scandium oxide bromide (ScOBr) (R-3m); r²SCAN+rVV10; magnetic moment: 0.00 μ_B/atom
Mn2PtTi (P4/mmm), spins up-down-up-down; r2SCAN meta-GGA; magnetic moment: 0.00 μ_B/atom
Zr2CoP (P21/m); DFT (PBEsol); magnetic moment: 0.00 μ_B/atom
Ga2Y5 (C2/c); r2SCAN meta-GGA; magnetic moment: 0.42 μ_B/atom
Ba3GeO4 (Pmn21); r²SCANh; magnetic moment: 0.00 μ_B/atom
CrHfN2 (R-3m); r2SCAN meta-GGA; magnetic moment: 0.52 μ_B/atom
Fe4O8Sr (P-1); r²SCAN+U; magnetic moment: 0.00 μ_B/atom
As2SeZn4 (P-4m2); r²SCAN+rVV10; magnetic moment: 0.00 μ_B/atom
CoNi2 (I4/mmm); r²SCAN+SOC; magnetic moment: 1.06 μ_B/atom
CoMgY (P-62m); r2SCAN meta-GGA; magnetic moment: 0.00 μ_B/atom
C16H28CuN2O2 (C2/c); CAM-B3LYP; magnetic moment: 0.02 μ_B/atom
AgBr6K4 (P4/mnc); r²SCAN+rVV10; magnetic moment: 0.00 μ_B/atom
Co2GdIn (Pmma); r2SCAN meta-GGA; magnetic moment: 0.00 μ_B/atom
beta-Co2As2O7 (C2/m), at 10 GPa; r2SCAN meta-GGA; magnetic moment: 0.55 μ_B/atom
Ag2CuO4Si (I-4); DFT (PBEsol); magnetic moment: 0.12 μ_B/atom
Al3MgP5Si (P21); r2SCAN meta-GGA; magnetic moment: 0.00 μ_B/atom
Ga2Mn3V3 (Pn-3m); r2SCAN meta-GGA; magnetic moment: 0.92 μ_B/atom
rock-salt manganous oxide (Fm-3m); BEEF-vdW (remark: in its own antiferromagnetic order); magnetic moment: 0.00 μ_B/atom
GeLiPr (P-62m); DFT (PBEsol); magnetic moment: 0.67 μ_B/atom
PtWCl6 (C2/m); r²SCAN+rVV10; magnetic moment: 0.00 μ_B/atom
Mn6S4SeTe (Cm); r²SCAN+rVV10 (remark: not the ground state); magnetic moment: 2.50 μ_B/atom
InAsO3 (R3m); HSEsol; magnetic moment: 0.00 μ_B/atom
CrMn2Na3S6 (C2/m); r2SCAN meta-GGA; magnetic moment: 0.00 μ_B/atom
Ir7Ni (Fm-3m); r2SCAN meta-GGA; magnetic moment: 0.32 μ_B/atom